First-principles data

With HSE06+D3, we obtain for Ag2HgGeTe2S2 (#5) a unit cell volume of 411.7 Å³ and a number of formula units Z of 2.
With AM05, we obtain for CsRbNa2Cd2O4 (#5) a unit-cell volume of 375.8 Å³ and a number of formula units Z of 2.
With optB88-vdW, we obtain for SrPd2P2 (#139) a volume of the unit cell of 181.4 Å³ and a number of formula units Z of 2.
Calculations on 1T-PtSe2 with rev-vdW-DF2 yield a volume of the conventional unit cell of 62.76 Å³ and a number of atoms in the cell of 3.
With PBEsol, we obtain for MgTlInCl4 (#8) a volume of the conventional unit cell of 362.3 Å³ and a number of formula units Z of 2.
With r2SCAN, we obtain for wurtzite MgS a cell volume (Z = 2) of 90.29 Å³.
Calculations on SnPt2SSe5 (#156) with r²SCAN+D3(BJ) yield a cell volume V (9 atoms) of 200.5 Å³ and a volume per atom of 22.28 Å³.
With r2SCAN, we obtain for NdThCo4 (#160) a unit cell volume (hexagonal axes) of 293.4 Å³ and a number of atoms in the cell of 18.
With PBE+D3(BJ), we obtain for trigonal Se (#154) a volume of the unit cell of 73.29 Å³ and a number of atoms in the cell of 3.
Calculations on AgIn (#51) with PBEsol yield a unit cell volume (4 atoms) of 78.95 Å³ and a volume per atom of 19.74 Å³.
With r²SCAN+rVV10, we obtain for Li2CaB6Te2 (#8) a volume of the unit cell (Z = 2) of 356.6 Å³ and a volume per atom of 16.21 Å³.
Calculations on B1 InN with r2SCAN yield a unit cell volume of 101.4 Å³ and a number of atoms in the cell of 8.
With r2SCAN, we obtain for VZnAl2 (#139) a unit-cell volume (8 atoms) of 116.3 Å³.
With rev-vdW-DF2, we obtain for InGaAsI (#187) a unit cell volume of 279.4 Å³ and a number of formula units Z of 2.
Calculations on PbZrO3 (#148) with r2SCAN yield a conventional cell volume (hexagonal axes) of 524.0 Å³ and a number of atoms in the cell of 30.
Calculations on L12 ZrAl3 (Pm-3m) with PBE yield a volume of the unit cell (4 atoms) of 69.10 Å³.
Calculations on In4GaAs5 (#119) with HSE06 yield a cell volume of 546.7 Å³ and a number of formula units Z of 2.
Calculations on LiTaTeO6 (R3) with r2SCAN yield a volume of the unit cell (hexagonal axes) of 305.4 Å³ and a number of atoms in the cell of 27.
Calculations on MnPd4Zn3 (#47) with r2SCAN yield a volume of the unit cell (8 atoms) of 113.5 Å³ and a volume per atom of 14.19 Å³.
Calculations on K2Pb2S3 (I213) with r²SCAN+rVV10 yield a conventional cell volume (Z = 4) of 835.5 Å³ and a volume per atom of 29.84 Å³.
Calculations on 1T-HfS2 with LDA yield a cell volume of 61.89 Å³, a number of atoms in the cell of 3 and a volume per atom of 20.63 Å³.
Calculations on Gd2Ni2In (#127) with HSE06 yield a cell volume of 204.2 Å³, a number of formula units Z of 2 and a volume per atom of 20.42 Å³.
Calculations on Y6Ru4AgAu (#139) with r²SCAN+SOC yield a unit-cell volume (Z = 2) of 498.7 Å³.
With LDA, we obtain for KAl6 (#221) a cell volume (Z = 1) of 235.3 Å³ and a volume per atom of 33.62 Å³.
With MACE-MPA-0 (machine-learned potential), we obtain for VTi2C2 (#194) a unit cell volume of 118.3 Å³ and a number of formula units Z of 2.
With r²SCAN+rVV10, we obtain for Tm2CdS4 thiospinel a cell volume V of 1356 Å³, a number of atoms in the cell of 56 and a volume per atom of 24.21 Å³.
With r2SCAN, we obtain for Sr2BiGaO6 (#87) a cell volume of 260.0 Å³, a number of formula units Z of 2 and a volume per atom of 13.00 Å³.
With r2SCAN, we obtain for CuS (#164) a unit cell volume of 270.9 Å³ and a number of atoms in the cell of 16.
With LDA, we obtain for AlS (#139) a volume of the conventional unit cell (Z = 4) of 135.4 Å³ and a volume per atom of 16.93 Å³.
With PBEsol, we obtain for V2N3 (#164) a unit cell volume (5 atoms) of 41.47 Å³.
Calculations on CuSn2O3 (#139) with r²SCAN+rVV10 yield a unit-cell volume (24 atoms) of 304.1 Å³ and a volume per atom of 12.67 Å³.
With r²SCAN+rVV10, we obtain for Y2RuO7 (#63) a conventional cell volume (40 atoms) of 576.0 Å³ and a volume per atom of 14.40 Å³.